Computed values

| Formula | Space group | System | Theory | Result | measured |
|---|---|---|---|---|---|
| Mg2(SeO3)F2 | Pnma | - | r²SCAN | high-frequency dielectric constant ε∞ 2.68; ionic permittivity 3.98; index of refraction (n) 1.64; birefringence 0.086; sub-gap reflectivity R 0.059; high-frequency polarizability α∞ 8.06 Å³ per formula unit | - |
| AlSiP | R3m, No. 160 | - | HSE | high-frequency dielectric constant ε∞ 8.74; index of refraction (n) 2.96; birefringence 0.052; sub-gap reflectivity R 0.245; high-frequency polarizability α∞ 10.6 Å³ per formula unit | - |
| AuLaSrSe3 | Cmcm, No. 63 | - | HSE | high-frequency dielectric constant ε∞ 6.93; index of refraction (n) 2.63; birefringence 0.129; sub-gap reflectivity R 0.202; high-frequency polarizability α∞ 25.5 Å³ per formula unit | - |
| Ca4SrTe5 | I4/mmm, No. 139 | - | HSE | high-frequency dielectric constant ε∞ 5.68; index of refraction (n) 2.38; birefringence 0.000; sub-gap reflectivity R 0.167; high-frequency polarizability α∞ 48.1 Å³ per formula unit | - |
| CrSO4·3H2O | Cc, No. 9 | - | HSE | high-frequency dielectric constant ε∞ 2.43; index of refraction (n) 1.56; birefringence 0.037; sub-gap reflectivity R 0.047; high-frequency polarizability α∞ 10.7 Å³ per formula unit | - |
| BiSbS3 | Pnma, No. 62 | - | HSE | high-frequency dielectric constant ε∞ 11.0; index of refraction (n) 3.31; birefringence 0.664; sub-gap reflectivity R 0.287; high-frequency polarizability α∞ 22.7 Å³ per formula unit | - |
| MoSnGaO6 | P4_2nm, No. 102 | - | HSE | high-frequency dielectric constant ε∞ 5.05; index of refraction (n) 2.25; birefringence 0.152; sub-gap reflectivity R 0.147; high-frequency polarizability α∞ 13.6 Å³ per formula unit | - |
| NiCu2SiO5 | C2/m, No. 12 | - | r2SCAN+U and HSE06 | high-frequency dielectric constant ε∞ 3.63; ionic permittivity 4.11; index of refraction (n) 1.90; birefringence 0.082; sub-gap reflectivity R 0.097; high-frequency polarizability α∞ 11.3 Å³ per formula unit | - |
| cubic diamond (carbon) | - | on the r2SCAN structure | r2SCAN with independent particles and HSE06's gap | high-frequency dielectric constant ε∞ 5.30 | electronic permittivity = 5.5 (diamond) |
| LiYF4 | I41/a | - | HSE | high-frequency dielectric constant ε∞ 2.18; index of refraction (n) 1.48; birefringence 0.027; sub-gap reflectivity R 0.037; high-frequency polarizability α∞ 4.80 Å³ per formula unit | refractive index = 1.448 (at 1053 nm) |
| MoLi6N4 | P4_2/nmc, No. 137 | - | r²SCAN | high-frequency dielectric constant ε∞ 4.71; ionic permittivity 5.10; index of refraction (n) 2.17; birefringence 0.180; sub-gap reflectivity R 0.136; high-frequency polarizability α∞ 14.2 Å³ per formula unit | - |
| Cs2SnF6 (cesium hexafluorostannate) | P-3m1, No. 164 | - | r²SCAN | high-frequency dielectric constant ε∞ 2.20; ionic permittivity 4.09; index of refraction (n) 1.48; birefringence 0.020; sub-gap reflectivity R 0.038; high-frequency polarizability α∞ 11.9 Å³ per formula unit | - |